{"formula": "L12 Fe₃Ni", "case": "double counting: fixed, bands: r2scan, kelvin: 600", "xc": "r2SCAN+DMFT at 600 K with a fixed double counting", "magnetic-ion share of the DMFT DOS at the gap edge where that share is smaller (0 if gapless or if a wide band sets the gap) [%]": 0.00}
{"formula": "TiFeP", "sg": "Pnma, #62", "case": "double counting: fixed, bands: r2scan, kelvin: 600", "xc": "r2SCAN+DMFT at 600 K with a fixed double counting", "magnetic-ion share of the DMFT DOS at the gap edge where that share is smaller (0 if gapless or if a wide band sets the gap) [%]": 0.00}
{"formula": "Cu₂V₆O₁₅", "sg": "C2/m, #12", "case": "double counting: fixed, bands: pbesol, kelvin: 600", "xc": "PBEsol+DMFT at 600 K with a fixed double counting", "magnetic-ion share of the DMFT DOS at the gap edge where that share is smaller (0 if gapless or if a wide band sets the gap) [%]": 0.00}
{"formula": "MnAl₂", "sg": "I4/mmm, #139", "case": "double counting: fixed, bands: pbesol, kelvin: 600", "xc": "PBEsol+DMFT at 600 K with a fixed double counting", "magnetic-ion share of the DMFT DOS at the gap edge where that share is smaller (0 if gapless or if a wide band sets the gap) [%]": 0.00}
{"formula": "Ta₂Mn₂Fe₂Si₅", "sg": "Ibam, #72", "case": "double counting: fixed, kelvin: 600", "xc": "PBEsol+DMFT at 600 K with a fixed double counting", "magnetic-ion share of the DMFT DOS at the gap edge where that share is smaller (0 if gapless or if a wide band sets the gap) [%]": 0.00}
{"formula": "LaMn₂P₄", "sg": "I4/mmm, #139", "case": "double counting: fixed, bands: pbesol, kelvin: 600", "xc": "PBEsol+DMFT at 600 K with a fixed double counting", "magnetic-ion share of the DMFT DOS at the gap edge where that share is smaller (0 if gapless or if a wide band sets the gap) [%]": 0.00}
{"formula": "Sr₂CoRh", "sg": "P2/m, #10", "case": "double counting: fixed, bands: pbesol, kelvin: 600", "xc": "PBEsol+DMFT at 600 K with a fixed double counting", "magnetic-ion share of the DMFT DOS at the gap edge where that share is smaller (0 if gapless or if a wide band sets the gap) [%]": 0.00}
{"formula": "V5Rh3", "sg": "P-4m2", "case": "double counting: fixed, bands: r2scan, kelvin: 600", "xc": "r2SCAN+DMFT at 600 K with a fixed double counting", "magnetic-ion share of the DMFT DOS at the gap edge where that share is smaller (0 if gapless or if a wide band sets the gap) [%]": 0.00}
{"formula": "NiTi₆N₇", "sg": "P2₁/m, #11", "case": "double counting: fixed, bands: pbesol, kelvin: 600", "xc": "PBEsol+DMFT at 600 K with a fixed double counting", "magnetic-ion share of the DMFT DOS at the gap edge where that share is smaller (0 if gapless or if a wide band sets the gap) [%]": 0.00}
{"formula": "Lu₂V₃Ge₄", "sg": "Pnma, #62", "case": "double counting: fixed, bands: pbesol, kelvin: 600", "xc": "PBEsol+DMFT at 600 K with a fixed double counting", "magnetic-ion share of the DMFT DOS at the gap edge where that share is smaller (0 if gapless or if a wide band sets the gap) [%]": 0.00}
{"formula": "D022 VPd₃", "sg": "I4/mmm, #139", "case": "double counting: fixed, bands: pbesol, kelvin: 600", "xc": "PBEsol+DMFT at 600 K with a fixed double counting", "magnetic-ion share of the DMFT DOS at the gap edge where that share is smaller (0 if gapless or if a wide band sets the gap) [%]": 0.00}
{"formula": "Mn₂Fe₅", "sg": "P1̄, #2", "xc": "PBEsol+DMFT at 600 K with a fixed double counting", "magnetic-ion share of the DMFT DOS at the gap edge where that share is smaller (0 if gapless or if a wide band sets the gap) [%]": 0.00, "DMFT average long-lived local moment per Mn atom [Bohr magnetons]": 3.06}
{"formula": "Nb₄V₃Mn₁₁", "sg": "P3̄m1, #164", "xc": "r2SCAN+DMFT at 600 K with a fixed double counting", "magnetic-ion share of the DMFT DOS at the gap edge where that share is smaller (0 if gapless or if a wide band sets the gap) [%]": 0.00}
{"formula": "Hf₃VPd₄Sn₄", "sg": "P4̄3m, #215", "case": "double counting: fixed, bands: r2scan, kelvin: 600", "xc": "r2SCAN+DMFT at 600 K with a fixed double counting", "magnetic-ion share of the DMFT DOS at the gap edge where that share is smaller (0 if gapless or if a wide band sets the gap) [%]": 0.00}
{"formula": "LaCoAs2", "sg": "P4/nmm", "xc": "r2SCAN+DMFT at 600 K with a fixed double counting", "magnetic-ion share of the DMFT DOS at the gap edge where that share is smaller (0 if gapless or if a wide band sets the gap) [%]": 0.00}
{"formula": "K₄MgTi₄Te₉", "sg": "P3m1, #156", "case": "double counting: fixed, kelvin: 600", "xc": "PBEsol+DMFT at 600 K with a fixed double counting", "magnetic-ion share of the DMFT DOS at the gap edge where that share is smaller (0 if gapless or if a wide band sets the gap) [%]": 0.00}
{"formula": "L21 Co₂MnAl", "xc": "r2SCAN+DMFT at 600 K with a fixed double counting", "magnetic-ion share of the DMFT DOS at the gap edge where that share is smaller (0 if gapless or if a wide band sets the gap) [%]": 0.00}
{"formula": "Co2Pd5PbSeS", "sg": "I4mm", "case": "double counting: fixed, bands: pbesol, kelvin: 600", "xc": "PBEsol+DMFT at 600 K with a fixed double counting", "magnetic-ion share of the DMFT DOS at the gap edge where that share is smaller (0 if gapless or if a wide band sets the gap) [%]": 0.00}
{"formula": "V3Te4", "sg": "C2/m", "xc": "r2SCAN+DMFT at 600 K with a fixed double counting", "magnetic-ion share of the DMFT DOS at the gap edge where that share is smaller (0 if gapless or if a wide band sets the gap) [%]": 0.00}
{"formula": "pyrite-type nickel diselenide", "sg": "Pa3̄, #205", "case": "double counting: fixed, bands: pbesol, kelvin: 600", "xc": "PBEsol+DMFT at 600 K with a fixed double counting", "magnetic-ion share of the DMFT DOS at the gap edge where that share is smaller (0 if gapless or if a wide band sets the gap) [%]": 0.00}
{"formula": "Mn₂CoB₂", "sg": "Cmmm, #65", "xc": "r2SCAN+DMFT at 600 K with a fixed double counting", "magnetic-ion share of the DMFT DOS at the gap edge where that share is smaller (0 if gapless or if a wide band sets the gap) [%]": 0.00}
{"formula": "CrFeAs", "sg": "P-62m", "case": "double counting: fixed, kelvin: 600", "xc": "PBEsol+DMFT at 600 K with a fixed double counting", "magnetic-ion share of the DMFT DOS at the gap edge where that share is smaller (0 if gapless or if a wide band sets the gap) [%]": 0.00}
{"formula": "Lu₅ZrMnCo₉Si₂", "sg": "P3m1, #156", "case": "double counting: fixed, bands: pbesol, kelvin: 600", "xc": "PBEsol+DMFT at 600 K with a fixed double counting", "magnetic-ion share of the DMFT DOS at the gap edge where that share is smaller (0 if gapless or if a wide band sets the gap) [%]": 0.00}
{"formula": "CrNb₅O₆", "sg": "P4/mmm, #123", "case": "double counting: following, bands: r2scan, kelvin: 600", "xc": "r2SCAN+DMFT at 600 K", "magnetic-ion share of the DMFT DOS at the gap edge where that share is smaller (0 if gapless or if a wide band sets the gap) [%]": 0.00}